First-principles data

GaGeO3 (space group P-31m, No. 162), temperature: 300 by Boltzmann equation in the hybrid HSE06 → mean lattice thermal conductivity at 300 K by the Boltzmann equation in HSE06 37.45 W/(m K), lattice thermal conductivity in its worst direction at 300 K by the Boltzmann equation in HSE06 23.72 W/(m K), ratio of the best direction's lattice thermal conductivity to the worst's at 300 K by the Boltzmann equation in HSE06 1.87, mean width of the phonons, as a share of their frequency, at 300 K by the Boltzmann equation in HSE06 0.96 %
AlN (space group F-43m, No. 216), temperature: 300 by Boltzmann equation in the hybrid HSE06 → mean lattice thermal conductivity at 300 K by the Boltzmann equation in HSE06 313.58 W/(m K), lattice thermal conductivity in its worst direction at 300 K by the Boltzmann equation in HSE06 313.58 W/(m K), ratio of the best direction's lattice thermal conductivity to the worst's at 300 K by the Boltzmann equation in HSE06 1.00, mean width of the phonons, as a share of their frequency, at 300 K by the Boltzmann equation in HSE06 0.20 %, share of the lattice thermal conductivity that is tunnelling between modes at 300 K by the Boltzmann equation in HSE06 1.00 %; vs lab value: AlN (P63mc): thermal conductivity 260 W/(m K) (substrate ceramic)
IrPS (space group Pmn21), temperature: 300 by Boltzmann equation in the hybrid HSE06 → mean lattice thermal conductivity at 300 K by the Boltzmann equation in HSE06 73.54 W/(m K), lattice thermal conductivity in its worst direction at 300 K by the Boltzmann equation in HSE06 53.26 W/(m K), ratio of the best direction's lattice thermal conductivity to the worst's at 300 K by the Boltzmann equation in HSE06 1.84, mean width of the phonons, as a share of their frequency, at 300 K by the Boltzmann equation in HSE06 0.19 %, share of the lattice thermal conductivity that is tunnelling between modes at 300 K by the Boltzmann equation in HSE06 0.04 %
ordered NaTa0.5Nb0.5O2 (space group P-3m1, No. 164), temperature: 300 by Boltzmann equation in the hybrid HSE06 → mean lattice thermal conductivity at 300 K by the Boltzmann equation in HSE06 33.22 W/(m K), lattice thermal conductivity in its worst direction at 300 K by the Boltzmann equation in HSE06 3.18 W/(m K), ratio of the best direction's lattice thermal conductivity to the worst's at 300 K by the Boltzmann equation in HSE06 15.17, mean width of the phonons, as a share of their frequency, at 300 K by the Boltzmann equation in HSE06 0.90 %, share of the lattice thermal conductivity that is tunnelling between modes at 300 K by the Boltzmann equation in HSE06 1.00 %
ordered Ge0.9Si0.1 (space group I-4, No. 82), temperature: 300 by Boltzmann equation in the hybrid HSE06 → mean lattice thermal conductivity at 300 K by the Boltzmann equation in HSE06 43.91 W/(m K), lattice thermal conductivity in its worst direction at 300 K by the Boltzmann equation in HSE06 42.88 W/(m K), ratio of the best direction's lattice thermal conductivity to the worst's at 300 K by the Boltzmann equation in HSE06 1.04, mean width of the phonons, as a share of their frequency, at 300 K by the Boltzmann equation in HSE06 0.42 %, share of the lattice thermal conductivity that is tunnelling between modes at 300 K by the Boltzmann equation in HSE06 0.31 %
Hf2O16Ta2ZnZr3 (space group P1, No. 1), temperature: 300 by Boltzmann equation in the hybrid HSE06 → mean lattice thermal conductivity at 300 K by the Boltzmann equation in HSE06 3.73 W/(m K), lattice thermal conductivity in its worst direction at 300 K by the Boltzmann equation in HSE06 3.05 W/(m K), ratio of the best direction's lattice thermal conductivity to the worst's at 300 K by the Boltzmann equation in HSE06 1.44, mean width of the phonons, as a share of their frequency, at 300 K by the Boltzmann equation in HSE06 2.50 %, share of the lattice thermal conductivity that is tunnelling between modes at 300 K by the Boltzmann equation in HSE06 19.52 %